Computed values

According to DFT-r2SCAN, SnCo$_8$Ge [C2/m, no. 12] has a mean density of states in a window of roughly ±0.2 eV centred on E$_F$ of 0.666 states/eV per atom, a spin polarisation near the Fermi level of -45.69 % and a highest spin magnetic moment among all atomic sites of 1.782 Bohr magnetons.

At the DFT-PBEsol level, Zr4BN3 [Pm-3m] (at 8 GPa) shows a mean density of states in a window of roughly ±0.2 eV centred on E$_F$ of 0.305 states/eV per atom.

According to DFT (LDA), BAl$_3$Sb$_4$ [R3m, no. 160] (at 1 GPa) has a mean density of states in a window of roughly ±0.2 eV centred on E$_F$ of 0.034 states/eV per atom.

At the DFT-PBEsol level, Ni$_3$Sb [Pm$\bar{3}$m, no. 221] shows a mean density of states in a window of roughly ±0.2 eV centred on E$_F$ of 0.885 states/eV per atom and a Fermi velocity averaged over the Fermi surface of 2.762 10⁵ m/s.

At the DFT-PBEsol level, NiMnZr$_8$ [C2/m, no. 12] (uniaxial strain ε = +0.75% along [010]) shows a mean density of states in a window of roughly ±0.2 eV centred on E$_F$ of 1.230 states/eV per atom, a strain energy per atom of 0.453 meV atom⁻¹ and a uniaxial stress (tension positive) of 0.968 GPa.

At the vdW-DF-cx level, Nb$_3$Zr [Fm$\bar{3}$m, no. 225] shows a mean density of states in a window of roughly ±0.2 eV centred on E$_F$ of 1.675 states/eV per atom and a Fermi velocity averaged over the Fermi surface of 4.488 10⁵ m/s.

At the DFT-r2SCAN level, Al$_2$Pd [Fm$\bar{3}$m, no. 225] (-1.5% equibiaxial strain in (110), other strain components zero) shows a mean density of states in a window of roughly ±0.2 eV centred on E$_F$ of 0.361 states/eV per atom, a Fermi velocity averaged over the Fermi surface of 11.16 10⁵ m/s, a strain energy per atom of 6.427 meV atom⁻¹ and an average in-plane stress (σ$_{xx}$ + σ$_{yy}$)/2 (tensile > 0) of -4.265 GPa.

According to HSE03, Co2NiAl [P4/mmm] has a mean density of states in a window of roughly ±0.2 eV centred on E$_F$ of 0.312 states/eV per atom, a spin polarisation near the Fermi level of -2.21 % and a highest spin magnetic moment among all atomic sites of 1.994 Bohr magnetons.

At the DFT-PBEsol level, Fe$_5$Ge [Cmmm, no. 65] (remark: doubtful: it relaxed to a cell whose proportions differ from the given one's by over 8%) shows a mean density of states in a window of roughly ±0.2 eV centred on E$_F$ of 0.960 states/eV per atom, a spin polarisation near the Fermi level of -2.20 %, a Hill-averaged shear modulus G$_H$ of 82.62 GPa, a polycrystalline Young's modulus (Hill) of 215.9 GPa, a highest spin magnetic moment among all atomic sites of 2.296 Bohr magnetons and a ν$_{VRH}$ of 0.307.

At the WC level, TiTa$_2$B$_6$ [P6/mmm, no. 191] shows a mean density of states in a window of roughly ±0.2 eV centred on E$_F$ of 0.249 states/eV per atom.

According to DFT-PBEsol, InZnRhZr(110) [F$\bar{4}$3m, no. 216] (d$_{slab}$ = 6.9 Å) has a mean density of states in a window of roughly ±0.2 eV centred on E$_F$ of 0.734 states/eV per atom.

According to DFT-PBEsol, InCu$_3$Ag$_2$ [Cm, no. 8] has a mean density of states in a window of roughly ±0.2 eV centred on E$_F$ of 0.307 states/eV per atom.